Computed values

1. AlTa<sub>4</sub>C<sub>3</sub> MAX phase: LDA conventional cell volume (16 atoms) 197.0 Å³